DFT results

Task: estimate the r2SCAN with HSE06 band edges result for the V_{O} defect in Ba5Pt2O9 (P321, #150) (6g (0.18, 0.49, 0.47)) (remark: further charges may be stable).
Answer: transition level ε(0/+) measured from the VBM 1.00 eV and transition level ε(0/+) measured down from the CBM 2.67 eV

Q: What does DD-RSH-CAM give for the V_{Ba} defect in BaZn2Si2O7 (Cmcm, #63)?
A: The transition level ε(−/0) measured from the VBM is 2.48 eV, the transition level ε(−/0) measured down from the CBM is 5.17 eV, the transition level ε(2−/−) measured from the VBM is 2.96 eV and the transition level ε(2−/−) measured down from the CBM is 4.69 eV.

Q: What does HSE give for the Si_{i} defect in 2H-MoS2 (remark: further charges may be stable)?
A: The transition level ε(+/2+) measured from the VBM is 0.84 eV, the transition level ε(+/2+) measured down from the CBM is 0.61 eV, the transition level ε(2−/+) measured from the VBM is 1.07 eV and the transition level ε(2−/+) measured down from the CBM is 0.38 eV.

Q: What does r2SCAN with HSE06 band edges give for Ag on Zn's site in AgZn3InS5 (P1) (site 1a at 0.5 0.34 0.01) (remark: further charges may be stable)?
A: The transition level ε(−/0) measured from the VBM is 0.62 eV and the transition level ε(−/0) measured down from the CBM is 1.78 eV.